We ran r²SCAN+rVV10 on Sr2PBr in R-3m and found that its unit cell volume (hexagonal axes) is 376.0 Å³ and its number of atoms in the cell is 12.
We ran DFT-PBEsol on EuCuOSe in P4/nmm and found that its unit cell volume (Z = 2) is 134.3 Å³ and its volume per atom is 16.79 Å³.
We ran DFT-PBEsol on BaCd5 in P6/mmm, No. 191 and found that its conventional cell volume is 152.0 Å³ and its number of formula units Z is 1.
When CaRhIrSn2 in P4/nmm, No. 129 is calculated with DFT (r2SCAN), the conventional cell volume (10 atoms) is 215.3 Å³ and the volume per atom is 21.53 Å³.
When Hf3Sn in P6_3/mmc, No. 194 is calculated with HSE03, the cell volume V is 173.4 Å³ and the number of formula units Z is 2.
When Ti2BC in Amm2, No. 38 is calculated with DFT-PBEsol, the cell volume is 77.03 Å³ and the number of atoms in the cell is 8.
When ordered Ge0.5Sn0.5O2 in Cmmm, No. 65 is calculated with DFT-PBEsol, the volume of the conventional unit cell is 129.5 Å³, the number of atoms in the cell is 12 and the volume per atom is 10.79 Å³.
We ran SevenNet-l3i5 (machine-learned potential) on CaAl2Sb in P4/mmm and found that its conventional cell volume (Z = 1) is 91.25 Å³.
We ran SevenNet-l3i5 (machine-learned potential) on PbTaNbO6 in Cm, No. 8 and found that its unit cell volume (18 atoms) is 277.1 Å³.
When Ag3InGa2Se6 in C2/m, No. 12 is calculated with PET-OMAD-S (machine-learned potential), the cell volume V is 488.1 Å³, the number of formula units Z is 2 and the volume per atom is 20.34 Å³.
We ran CHGNet 0.3.0 (machine-learned potential) on cesium lead bromide in I4/mcm, No. 140 and found that its volume of the unit cell (20 atoms) is 843.6 Å³ and its volume per atom is 42.18 Å³.
When Al2PSb in P3m1, No. 156 is calculated with PBE+D3(BJ), the unit cell volume is 97.39 Å³, the number of formula units Z is 1 and the volume per atom is 24.35 Å³.
We ran DFT-PBE on YCo3AlSi in P-6m2, No. 187 and found that its volume of the conventional unit cell is 85.04 Å³ and its number of atoms in the cell is 6.
We ran DFT-PBEsol on Sn4Ge3Si5 in Cm and found that its cell volume (24 atoms) is 638.5 Å³.
We ran SOGGA on hafnium nitride in P-62m, No. 189 and found that its conventional cell volume (Z = 3) is 74.14 Å³.
When Ge4Te3S in Pm-3m, No. 221 is calculated with DFT-PBEsol, the volume of the unit cell is 192.9 Å³, the number of formula units Z is 1 and the volume per atom is 24.11 Å³.